CdGe2O5 (Cmcm) was studied in DFT-HSE06, where its volume of the conventional unit cell equals 376.3 Å³ and its number of formula units Z equals 4. Ca1 Ga2 Si2 (P-3m1) was studied in DFT-r2SCAN, where its volume of the conventional unit cell (Z = 1) equals 104.5 Å³ and its volume per atom equals 20.91 Å³.